{"compound": "Zn₂CuY₃", "space_group": "#123", "method": "hybrid DFT (HSE06)", "volume of the unit cell [Å³]": 135.1, "number of atoms in the cell": 6, "volume per atom [Å³]": 22.52}
{"compound": "Cd₂PAt", "space_group": "#122", "method": "PET-MAD-S 1.6+D3(BJ) (machine-learned potential)", "volume of the unit cell (Z = 4) [Å³]": 521.4}
{"compound": "Au2Cu2In", "space_group": "P3m1", "method": "DFT-PBEsol", "volume of the unit cell (10 atoms) [Å³]": 159.8}
{"compound": "Co7Ni", "space_group": "P-6m2", "method": "DFT-PBE", "volume of the unit cell (8 atoms) [Å³]": 86.80}
{"compound": "AuNaS₂", "space_group": "#12", "method": "DFT (r2SCAN)", "volume of the unit cell (8 atoms) [Å³]": 181.7}
{"compound": "In₃P₂As", "space_group": "#156", "method": "DFT (r2SCAN)", "volume of the unit cell (6 atoms) [Å³]": 159.9, "volume per atom [Å³]": 26.64}
{"compound": "Al₄PtNiIr₄Mn₂Zr₄", "space_group": "#121", "method": "DFT-PBEsol", "volume of the unit cell [Å³]": 480.7, "number of atoms in the cell": 32, "volume per atom [Å³]": 15.02}
{"compound": "orthorhombic CoMnSi", "method": "DFT (r2SCAN)", "volume of the unit cell (12 atoms) [Å³]": 143.9}
{"compound": "B₄P₃Sb", "space_group": "#121", "method": "PET-OMat-S (machine-learned potential)", "volume of the unit cell [Å³]": 210.4, "number of formula units Z": 2, "volume per atom [Å³]": 13.15}
{"compound": "CdHgSe₂", "space_group": "#160", "method": "r2SCAN+rVV10", "volume of the unit cell (hexagonal axes, 12 atoms) [Å³]": 344.3}
{"compound": "SnGeSi4O12", "space_group": "C2", "method": "DFT-PBE", "volume of the unit cell [Å³]": 512.2, "number of formula units Z": 2}
{"compound": "YCo", "space_group": "P63/mmc", "method": "DFT-PBEsol", "volume of the unit cell (4 atoms) [Å³]": 78.27}
{"compound": "AlNbC₂", "space_group": "#123", "method": "PET-OMat-S (machine-learned potential)", "volume of the unit cell (Z = 1) [Å³]": 43.01, "volume per atom [Å³]": 10.75}
{"compound": "SnZn₃Se₄", "space_group": "#121", "method": "SCAN0", "volume of the unit cell [Å³]": 411.5, "number of formula units Z": 2}
{"compound": "Sc₄BiSe₃", "space_group": "#47", "method": "r2SCAN+rVV10", "volume of the unit cell [Å³]": 174.7, "number of atoms in the cell": 8, "volume per atom [Å³]": 21.84}
{"compound": "InNaTe₂O₈", "space_group": "#13", "method": "DFT (r2SCAN)", "volume of the unit cell [Å³]": 299.0, "number of formula units Z": 2, "volume per atom [Å³]": 12.46}
{"compound": "Ag₂CeSi₂", "space_group": "#139", "method": "PET-OMat-S (machine-learned potential)", "volume of the unit cell [Å³]": 191.8, "number of atoms in the cell": 10, "volume per atom [Å³]": 19.18}
{"compound": "Ga₆NP₅", "space_group": "#156", "method": "GFN1-xTB (tight binding)", "volume of the unit cell [Å³]": 252.4, "number of atoms in the cell": 12}
{"compound": "In₃AlP₂AsSb", "space_group": "#1", "method": "hybrid DFT (HSE06)", "volume of the unit cell [Å³]": 215.8, "number of formula units Z": 1, "volume per atom [Å³]": 26.98}
{"compound": "SrTcMnP2", "space_group": "I-4m2", "method": "DFT (r2SCAN)", "volume of the unit cell [Å³]": 185.9, "number of formula units Z": 2, "volume per atom [Å³]": 18.59}
{"compound": "CaNaBO₃", "space_group": "#198", "method": "DFT (r2SCAN)", "volume of the unit cell (24 atoms) [Å³]": 347.0}
{"compound": "AlPd₆Ta", "space_group": "#123", "method": "DFT-PBEsol", "volume of the unit cell [Å³]": 116.8, "number of formula units Z": 1}
{"compound": "Zn₂SeTe", "space_group": "#160", "method": "DFT-PBEsol", "volume of the unit cell (hexagonal axes) [Å³]": 301.8, "number of formula units Z": 3}
{"compound": "BiSrO₂Cl", "space_group": "#63", "method": "r2SCAN+rVV10", "volume of the unit cell (20 atoms) [Å³]": 392.0, "volume per atom [Å³]": 19.60}
{"compound": "BaCs₂SiO₄", "space_group": "#14", "method": "DFT (r2SCAN)", "volume of the unit cell (Z = 4) [Å³]": 656.0, "volume per atom [Å³]": 20.50}
{"compound": "K₃H₃Br₂ClI₃", "space_group": "#1", "method": "DFT (LDA)", "volume of the unit cell (12 atoms) [Å³]": 399.3}
{"compound": "1T-lithium titanium disulfide", "method": "DFT (LDA)", "volume of the unit cell [Å³]": 59.28, "number of formula units Z": 1}
{"compound": "Al₂Cu₃Ru", "space_group": "#65", "method": "DFT (r2SCAN)", "volume of the unit cell (12 atoms) [Å³]": 153.1}
{"compound": "LuScS₃", "space_group": "#62", "method": "DFT-PBEsol", "volume of the unit cell (Z = 4) [Å³]": 411.1, "volume per atom [Å³]": 20.55}
{"compound": "Sn₄InIr₃Sr₂", "space_group": "#115", "method": "DFT (r2SCAN)", "volume of the unit cell (10 atoms) [Å³]": 234.4}
{"compound": "Co₃TeO₈", "space_group": "#15", "method": "r2SCAN+U+rVV10", "volume of the unit cell (48 atoms) [Å³]": 506.9}
{"compound": "Zn₃CdSe₄", "space_group": "#25", "method": "Stillinger-Weber (force field)", "volume of the unit cell [Å³]": 191.4, "number of formula units Z": 1, "volume per atom [Å³]": 23.93}